DFT results

Cl1 Gd3 O4 in R-3m, No. 166 / r2SCAN / unit cell volume (hexagonal axes, Z = 3) 397.2 Å³
δ-Ni2Al3 in P-3m1 / HSE06 / unit cell volume 67.52 Å³ / number of formula units Z 1
ordered AgCl0.8Br0.2 in I4/mmm, No. 139 / PBEsol / unit cell volume 415.6 Å³ / number of atoms in the cell 20 / volume per atom 20.78 Å³
Al3 Cu3 Ir2 in P-6m2, No. 187 / PBE / unit cell volume 118.9 Å³ / number of atoms in the cell 8
La2 S1 Te2 in Cmc21, No. 36 / PBEsol / unit cell volume (20 atoms) 639.9 Å³
F2 Li1 Lu1 O1 in Cmcm, No. 63 / r2SCAN / unit cell volume 224.8 Å³ / number of atoms in the cell 20
Ba2 Ca1 O1 Si1 in C2/m, No. 12 / r2SCAN / unit cell volume (Z = 4) 554.8 Å³
Al1 O1 Zr6 in R-3, No. 148 / r2SCAN / unit cell volume (hexagonal axes, 24 atoms) 475.4 Å³
Co2 Pd7 Te6 in C2, No. 5 / r2SCAN / unit cell volume (30 atoms) 631.5 Å³
Fe(OH)Cl in Cc / r²SCAN+U / unit cell volume (Z = 4) 212.8 Å³ / volume per atom 13.30 Å³
dinickel germanide (Ni2Ge) in P63/mmc, No. 194 / revPBE / unit cell volume (6 atoms) 73.77 Å³
Cs1 K1 Se1 in Pnma, No. 62 / HSE06 / unit cell volume 471.1 Å³ / number of formula units Z 4 / volume per atom 39.26 Å³